Calculations on iridium monoboride (#63) with DFT-r2SCAN yield a volume of 11.5 Å³/atom.